GaMg2N4P (No. 31) by Boltzmann equation in r2SCAN → wave-like tunneling fraction of the lattice thermal conductivity at 300 K calculated with r2SCAN 0.49 %, κ_ph anisotropy ratio (max/min, 300 K, r2SCAN-BTE) 1.53, lattice contribution to the thermal conductivity along the least conducting axis at 300 K, calculated by solving the BTE with the r²SCAN functional 33.05 W/(m K), r2SCAN average phonon linewidth-to-frequency ratio at 300 K 0.6 %, orientation-averaged phonon thermal conductivity at 300 K from r²SCAN Boltzmann transport calculations 43.46 W/(m K)